{"compound": "Cs5I4Cl", "space_group": "Immm", "method": "r2SCAN+rVV10", "electrons per atom (filled shells, Cs 5p)": 6.0, "band centre from the valence band top (filled shells, Cs 5p) [eV]": -6.83, "electrons per atom (filled shells, I 5p)": 5.8, "band centre from the valence band top (filled shells, I 5p) [eV]": -0.35, "electrons per atom (filled shells, Cl 3p)": 5.8, "band centre from the valence band top (filled shells, Cl 3p) [eV]": -1.04}
{"compound": "Ta3WMo2(1 0 1) surface", "space_group": "P4/mmm", "system": "12.1 Å thick", "method": "r2SCAN+SOC", "work function [eV]": 3.83}
{"compound": "In0.5Ga0.5As/In0.5Al0.5As on In0.375Al0.625As(001)", "method": "HSE06+SOC", "electron barrier from the first layer into the second [eV]": 0.492, "hole barrier from the first layer into the second [eV]": 0.272, "theoretical first layer's gap [eV]": 0.703, "theoretical second layer's gap [eV]": 1.47}
{"compound": "SrYAuSe3", "space_group": "P2_1/m", "method": "r2SCAN+rVV10", "energy above hull [meV/atom]": 44, "cohesive energy [eV/atom]": 4.73, "density [g/cm³]": 6.60, "formation energy with spin-orbit coupling [eV/atom]": -1.695}
{"compound": "CaSnO2S", "space_group": "P4mm", "system": "119Sn Mössbauer spectrum", "method": "DFT-r2SCAN", "isomer shift against CaSnO3 or SnO2 (Sn) [mm/s]": 0.51, "quadrupole splitting (Sn) [mm/s]": 0.03, "field gradient Vzz (Sn) [×10²¹ V/m²]": -0.37, "field gradient's asymmetry (Sn)": 0.00}
{"compound": "FeRuRhSn", "space_group": "F-43m", "method": "DFT-r2SCAN", "reflectance (450 nm) [%]": 54, "reflectance (550 nm) [%]": 56, "reflectance (633 nm) [%]": 55, "reflectance (650 nm) [%]": 55}
{"compound": "Ti2Cu3", "space_group": "P4/nmm", "system": "+3.6% biaxial strain in the (001) plane", "method": "MACE-MPA-0 (machine-learned potential)", "energy relative to the unstrained cell [meV/atom]": 21.14, "mean in-plane stress, positive in tension [GPa]": 6.758}
{"compound": "CuFeO(PO4)", "space_group": "Pnma", "method": "r2SCAN+U", "shear modulus [GPa]": 60, "Young's modulus [GPa]": 159}
{"compound": "Ag2Zn8Al", "space_group": "C2/m", "method": "DFT-r2SCAN", "absorption of a small sphere in water (400 to 700 nm) [μm²/μm³]": 8.3, "absorption of a small sphere in water (700 to 1350 nm) [μm²/μm³]": 1.2}
{"compound": "Ba2PrSbO6", "space_group": "R-3", "method": "DFT-r2SCAN", "mean phonon frequency (Ba) [cm-1]": 92, "mean phonon frequency (Pr) [cm-1]": 158, "mean phonon frequency (Sb) [cm-1]": 245, "mean phonon frequency (O) [cm-1]": 373}
{"compound": "Sr2Ir2Zn3Ga", "space_group": "Cm", "method": "DFT-r2SCAN", "bulk modulus [GPa]": 57}
{"compound": "Sc2Ti4Ge3C3", "space_group": "C2/c", "method": "DFT-r2SCAN", "band centre from the Fermi level (filled shells, Ge 4p) [eV]": -2.95, "electrons per atom (filled shells, C 2p)": 3.4, "band centre from the Fermi level (filled shells, C 2p) [eV]": -3.18}
{"compound": "K3Ac2PuO6", "space_group": "C2/m", "method": "DFT-r2SCAN", "sizes of spin moments (with spin-orbit coupling, Pu) [μB]": 4.25}
{"compound": "MnPd2Au9", "space_group": "P4/mmm", "method": "r2SCAN+SOC", "orbital moments (spins along c, Pd) [μB]": 0.008, "orbital moments (spins along a, Pd) [μB]": 0.011}
{"compound": "Mo5Mn", "space_group": "Cmmm", "method": "DFT-r2SCAN", "field gradient Vzz (Mn) [×10²¹ V/m²]": 0.07, "field gradient's asymmetry (Mn)": 0.72, "quadrupole coupling size (Mn) [MHz]": 0.577, "highest NQR line (Mn) [MHz]": 0.160}
{"compound": "MgGa2SiN4", "space_group": "Pmn2_1", "method": "HSE06 with spin-orbit coupling where it matters, at 300 K", "density-of-states mass of the electrons in HSE06 [mₑ]": 0.28}
{"compound": "SiAsS", "space_group": "P-1", "method": "optB86b-vdW", "volume [Å³/atom]": 23.0}
{"compound": "rock-salt ScP(1 0 0) surface", "space_group": "Fm-3m", "system": "terminated by ScP over ScP", "method": "DFT-r2SCAN", "work function [eV]": 4.42}
{"compound": "Ag2CdSnSe3S", "space_group": "Cm", "system": "point defect V(Se), Wyckoff position 2a (0.63, 0, 0.23)", "method": "r2SCAN+rVV10 with HSE06 band edges", "remark": "further charges may be stable", "zero phonon line (hole capture at charge +1) [eV]": 0.46, "relaxation energy (hole capture at charge +1) [eV]": 0.22, "mean phonon energy (hole capture at charge +1) [meV]": 14, "lower bound on the Huang Rhys factor (hole capture at charge +1)": 15.6, "classical barrier to nonradiative capture (hole capture at charge +1) [eV]": 0.06}
{"compound": "wurtzite GaN", "system": "C(Ga)–Al(Ga) pair", "method": "DFT-r2SCAN", "remark": "at or just beyond a band edge in HSE06", "transition level above valence band (+1/0) [eV]": 2.48}
{"compound": "rhombohedral BiI3", "space_group": "R-3", "system": "holes", "method": "r2SCAN+SOC", "Seebeck coefficient at 600 K (doping 1e+18 per cm³) [μV/K]": 731, "Seebeck coefficient at 600 K (doping 1e+19 per cm³) [μV/K]": 533, "Seebeck coefficient at 600 K (doping 1e+20 per cm³) [μV/K]": 335, "Seebeck coefficient at 600 K (doping 1e+21 per cm³) [μV/K]": 138}
{"compound": "CsTiPS5", "space_group": "P-1", "method": "r2SCAN+rVV10", "mean Bader charge (Cs) [e]": 0.83, "mean Bader charge (Ti) [e]": 1.86, "mean Bader charge (P) [e]": 1.68, "mean Bader charge (S) [e]": -0.87}
{"compound": "PdCuZn4", "space_group": "C2/m", "method": "DFT-r2SCAN", "energy of formation [eV/atom]": -0.24}
{"compound": "amorphous SiMgON (33.2 at.% Si, 9.9 at.% Mg, 18.2 at.% O and 38.7 at.% N)", "method": "r2SCAN+rVV10", "remark": "a learned potential made the glass", "Cahill-Pohl minimum thermal conductivity at 300 K [W/(m K)]": 1.5, "Cahill-Pohl minimum thermal conductivity at high temperature [W/(m K)]": 2.1, "longitudinal speed of sound [km/s]": 8.67, "transverse speed of sound [km/s]": 5.01}